CoCs3H6 (space group Fm-3m); SevenNet-0+D3(BJ) (machine-learned potential); unit cell volume (40 atoms) 728.1 Å³
AlAs3In3N (space group Cm); HSE06; unit cell volume (16 atoms) 371.3 Å³
Ge4SSe3 (space group P4/mmm); PBEsol; unit cell volume 166.9 Å³; number of atoms in the cell 8; volume per atom 20.86 Å³
La4O12Zr3 (space group R3); r²SCAN; unit cell volume (hexagonal axes, Z = 3) 821.9 Å³
Ir3PdGeSi3 (space group Pm); revPBE; unit cell volume (8 atoms) 122.1 Å³
Pd (palladium) (space group R-3m); optPBE-vdW; unit cell volume (hexagonal axes, 9 atoms) 139.8 Å³
OsAu5 (space group Cmmm); r2SCAN+rVV10; unit cell volume 199.6 Å³; number of atoms in the cell 12; volume per atom 16.64 Å³
B2MgNi2 (space group I4/mmm); r²SCAN; unit cell volume (10 atoms) 97.84 Å³
Ru2Te3 (space group R-3); BEEF-vdW; unit cell volume (hexagonal axes) 703.2 Å³; number of formula units Z 6
double perovskite Ba2MnMoO6 (space group Fm-3m); HSE06; unit cell volume (Z = 4) 546.4 Å³
BaO6PbTi2 (space group Amm2); RPBE; unit cell volume 279.0 Å³; number of atoms in the cell 20; volume per atom 13.95 Å³
GaPt2SrTi (space group I-4m2); HSE06; unit cell volume 201.3 Å³; number of formula units Z 2
CuAlTe2 (space group I-42d); r2SCAN+D4; unit cell volume (16 atoms) 433.0 Å³
BaAcAsTe (space group R3m); r2SCAN+rVV10; unit cell volume (hexagonal axes) 453.1 Å³; number of atoms in the cell 12; volume per atom 37.76 Å³
CoMo4Ru3W2 (space group Amm2); HSE06; unit cell volume 295.7 Å³; number of formula units Z 2; volume per atom 14.79 Å³
cubic cesium germanium bromide (space group Pm-3m); HSE06; unit cell volume 172.6 Å³; number of atoms in the cell 5
ZrS (zirconium monosulfide) (space group P4/nmm); revPBE; unit cell volume (Z = 2) 72.68 Å³
TaMoN2 (space group Imm2); PBE; unit cell volume (8 atoms) 84.62 Å³
PbSe3Sn2 (space group P-3m1); SevenNet-l3i5 (machine-learned potential); unit cell volume (6 atoms) 171.5 Å³
CaGaIrTi (space group F-43m); r2SCAN+SOC; unit cell volume (16 atoms) 265.1 Å³; volume per atom 16.57 Å³
AlInN2 (space group R-3m); r²SCAN; unit cell volume (hexagonal axes) 125.3 Å³; number of formula units Z 3; volume per atom 10.44 Å³
LaO12Sc3Sn2Sr2 (space group R3); r²SCAN; unit cell volume (hexagonal axes, Z = 3) 789.3 Å³; volume per atom 13.16 Å³
FeLa3Sb (space group P4mm); AM05; unit cell volume (5 atoms) 138.3 Å³
Au4KSn2 (space group I-4c2); r²SCAN; unit cell volume (28 atoms) 661.9 Å³